Simulation summary

With r²SCAN, we obtain for Cu2AgIn3 (space group Cm) a cell volume of 2981 Å³ and a number of atoms in the cell of 156. Calculations on Rh3Ga3Ge4 (space group Im-3m) with r²SCAN yield a conventional cell volume of 654.0 Å³ and a number of atoms in the cell of 40. With PET-OMat-S+D3(BJ) (machine-learned potential), we obtain for Zn3SSe2 (space group P3m1) a cell volume V of 129.4 Å³ and a number of atoms in the cell of 6. Calculations on Cs4AsI (space group P21/m) with r²SCAN yield a cell volume of 621.2 Å³ and a number of formula units Z of 2. With r²SCAN, we obtain for AuZn4 (space group I4/m) a unit cell volume of 146.4 Å³ and a number of formula units Z of 2. With r²SCAN, we obtain for CaIrIn2 (space group Cmcm) a volume of the unit cell (16 atoms) of 359.5 Å³ and a volume per atom of 22.47 Å³. Calculations on BiNSe2F6 (space group Cmmm) with r2SCAN+D3(BJ) (remark: doubtful: two programs disagree under rev-vdW-DF2) yield a cell volume (Z = 2) of 362.0 Å³ and a volume per atom of 18.10 Å³. With r2SCAN+rVV10, we obtain for FeTiS2I2 (space group Imm2) a volume of the unit cell of 611.0 Å³ and a number of atoms in the cell of 24. With PBEsol, we obtain for Ti2VC3 (space group Immm) a unit-cell volume (12 atoms) of 113.6 Å³. With HISS, we obtain for rocksalt indium monoselenide (space group Fm-3m) a volume of the conventional unit cell (Z = 4) of 199.0 Å³. Calculations on AgAl2O3Cl (space group Cm) with optB88-vdW yield a volume of the conventional unit cell (14 atoms) of 208.3 Å³. With PBEsol, we obtain for Ta4CoSi (space group I422) a volume of the conventional unit cell of 185.6 Å³ and a number of formula units Z of 2. With PBE0, we obtain for Ruddlesden-Popper Ba2ZrS4 a volume of the unit cell (14 atoms) of 389.2 Å³. With r²SCAN, we obtain for SrCu2Sn2 (space group C2/m) a volume of the conventional unit cell of 223.4 Å³, a number of formula units Z of 2 and a volume per atom of 22.34 Å³. With r2SCAN+rVV10, we obtain for Ag2IrCl8 (space group C2/m) a cell volume (22 atoms) of 574.6 Å³. Calculations on MoMn2Al8 (space group C2/m) with PBE yield a unit cell volume of 315.3 Å³ and a number of atoms in the cell of 22.